Al2 Se2 Te2 Zn1 in P1; r2SCAN+rVV10 and r2SCAN (remark: signs depend on the cell's orientation); piezoelectric strain coefficient (d21) 0.0 pC/N; piezoelectric strain coefficient (d22) -0.2 pC/N; piezoelectric strain coefficient (d23) -0.2 pC/N; piezoelectric strain coefficient (d24) 0.4 pC/N; piezoelectric strain coefficient (d25) 2.1 pC/N; piezoelectric strain coefficient (d26) -0.1 pC/N
In2 Mg1 Se2 Te2 in C2; r2SCAN+rVV10 and r2SCAN (remark: signs depend on the cell's orientation); piezoelectric strain coefficient (d34) 5.5 pC/N; piezoelectric strain coefficient (d36) 2.5 pC/N
ordered Hg0.5Cd0.5Te in Cm; r2SCAN+rVV10 and r2SCAN (remark: signs depend on the cell's orientation); piezoelectric strain coefficient (d11) 2.2 pC/N; piezoelectric strain coefficient (d12) -1.3 pC/N; piezoelectric strain coefficient (d13) -0.9 pC/N; piezoelectric strain coefficient (d15) 2.3 pC/N; piezoelectric strain coefficient (d24) -4.4 pC/N; piezoelectric strain coefficient (d26) -2.5 pC/N
In4Se3S in P63mc; r2SCAN+rVV10 and r2SCAN (remark: signs depend on the cell's orientation); piezoelectric strain coefficient (d15) -0.6 pC/N; piezoelectric strain coefficient (d31) 0.1 pC/N; piezoelectric strain coefficient (d33) -0.4 pC/N
Ba2TeSe5 in Cm; r2SCAN+rVV10 and r2SCAN (remark: signs depend on the cell's orientation); piezoelectric strain coefficient (d31) 2.9 pC/N; piezoelectric strain coefficient (d32) 0.0 pC/N; piezoelectric strain coefficient (d33) -2.1 pC/N; piezoelectric strain coefficient (d35) -1.3 pC/N
Be2 Cu1 Ga1 Te4 in I-42m; r2SCAN+rVV10 and r2SCAN (remark: signs depend on the cell's orientation); piezoelectric strain coefficient (d14) -3.9 pC/N; piezoelectric strain coefficient (d36) -2.2 pC/N
B5 H2 In1 O10 in C2; DFT-r2SCAN (remark: signs depend on the cell's orientation); piezoelectric strain coefficient (d34) -0.4 pC/N; piezoelectric strain coefficient (d36) -1.5 pC/N
Na4FeO3 in Cc; r2SCAN+U and HSE06 (remark: signs depend on the cell's orientation); piezoelectric strain coefficient (d11) -9.4 pC/N; piezoelectric strain coefficient (d12) 7.3 pC/N; piezoelectric strain coefficient (d13) -2.0 pC/N; piezoelectric strain coefficient (d15) -2.3 pC/N; piezoelectric strain coefficient (d24) -2.4 pC/N; piezoelectric strain coefficient (d26) 0.0 pC/N
double perovskite bismuth iron chromium oxide; r2SCAN+U and HSE06 (remark: signs depend on the cell's orientation); piezoelectric strain coefficient (d11) -6.9 pC/N; piezoelectric strain coefficient (d14) 1.8 pC/N; piezoelectric strain coefficient (d15) 64.5 pC/N; piezoelectric strain coefficient (d22) 20.9 pC/N; piezoelectric strain coefficient (d31) 3.3 pC/N; piezoelectric strain coefficient (d33) 17.7 pC/N
AgCd2GaTe4 in I-42m; r2SCAN+rVV10 and r2SCAN (remark: signs depend on the cell's orientation); piezoelectric strain coefficient (d14) -5.3 pC/N; piezoelectric strain coefficient (d36) -0.9 pC/N
Bi1 Ga1 Ni2 Ti2 in I-42d; DFT-r2SCAN (remark: signs depend on the cell's orientation); piezoelectric strain coefficient (d14) 7.1 pC/N; piezoelectric strain coefficient (d36) 8.3 pC/N
Co1 Cu1 O6 Te1 in Pc; r2SCAN+U and HSE06 (remark: signs depend on the cell's orientation); piezoelectric strain coefficient (d31) 0.3 pC/N; piezoelectric strain coefficient (d32) 0.7 pC/N; piezoelectric strain coefficient (d33) -0.6 pC/N; piezoelectric strain coefficient (d35) -0.4 pC/N